compound & space group & case & method & remark & result \\
\hline
orthorhombic Au$_{2}$AgAl & Imm2, orthorhombic & - & r2SCAN & - & R(450 nm) 61 %; R(550 nm) 70 %; R(633 nm) 75 %; R(650 nm) 76 % \\
trigonal YPt$_{2}$ZnGa$_{2}$ & P$\bar{3}$m1, trigonal & - & r2SCAN & - & yttrium 4d occupation number per atom 2.0; DOS-weighted average of E − E$_{F}$ over occupied Y 4d states -2.93 eV; platinum 5d occupation number per atom 9.0; DOS-weighted average of E − E$_{F}$ over occupied Pt 5d states -3.78 eV; zinc 3d occupation number per atom 10; DOS-weighted average of E − E$_{F}$ over occupied Zn 3d states -7.82 eV \\
BaCu2Sn2 & C2/m & - & PBEsol & - & lowest q = 0 optical phonon frequency ν$_{opt}$ (minus sign if imaginary) 84.12 cm-1 \\
tetragonal Ca$_{2}$CuO$_{2}$F$_{2}$ & I4/mmm, tetragonal & - & r2SCAN & - & average volume per atom 12.4 A^3/atom \\
w-AlN & - & Be incorporated on the Al sublattice paired with a N vacancy & HSE06 & shallow levels aren't counted & highest stable q 2 e; most negative stable charge state -1 e \\
rhombohedral In$_{2}$Se$_{3}$ & R$\bar{3}$m, rhombohedral & carriers: electrons, per-atom: 0.1 & r2SCAN & - & superconducting critical temperature T$_{c}$ with 0.1 added electrons per atom in r2SCAN 0.0 K; superconducting critical temperature T$_{c}$ at an electron doping of 0.1 per atom (anisotropic theory, r2SCAN) 0.0 K; r2SCAN electron-phonon coupling constant λ at a doping of 0.1 electrons per atom 0.30; r2SCAN logarithmically averaged phonon energy ħω_log with 0.1 added electrons per atom 12.4 meV \\
cubic BeAlB & F$\bar{4}$3m, cubic & - & r2SCAN & - & volumetric mass density 2.56 g/cm^3; E$_{hull}$ (compound itself excluded from the hull) -31 meV per atom; cohesive energy (E$_{coh}$) 4.61 eV per atom \\
orthorhombic La$_{4}$Rh$_{3}$Ga & Pmm2, orthorhombic & - & r2SCAN & - & theoretical band gap 0.00 eV \\
Al in place of Ge or Si at the interface of SiO2 on Si0.75Ge0.25(001) & - & 1.66×10¹⁴ per cm² & HSE06 & energies inside the insulator are largely the cost of charging the slab; an idealized interface; this method failed its lab check & substitutional impurity energy on the silicon site in the bulk region of Si$_{0.75}$Ge$_{0.25}$, referenced to the principal interface site 0.90 eV; impurity energy on the Si sublattice in the first atomic plane of Si$_{0.75}$Ge$_{0.25}$, referenced to the principal interfacial site 0.00 eV \\
monoclinic Ti$_{5}$TaC$_{3}$ & C2/m, monoclinic & - & r2SCAN & - & ε$_{2}$ at 3 eV excluding the intraband (Drude) term 13; ε$_{2}$ at 5 eV excluding the intraband (Drude) term 8.3 \\
tetragonal YMg$_{9}$Zn$_{2}$ & I4$_{1}$/amd, tetragonal & - & r2SCAN & - & lightness in the CIE L*a*b* color space 89; CIE a* 0.00; b* -1; chroma (C*$_{ab}$) 1 \\
tetragonal Ca$_{2}$MgAu$_{3}$Ge$_{4}$ & P$\bar{4}$m2, tetragonal & - & r2SCAN & - & principal EFG component V$_{zz}$ at the Ca site 1.56 ×10²¹ V/m²; electric field gradient asymmetry η at the calcium nucleus 0.26; modulus of the calcium nuclear quadrupole coupling e²Qq/h 1.54 MHz; Ca NQR frequency ν$_{NQR}$ (highest line) 0.328 MHz; principal EFG component V$_{zz}$ at the Mg site -0.76 ×10²¹ V/m²; electric field gradient asymmetry η at the magnesium nucleus 0.00 \\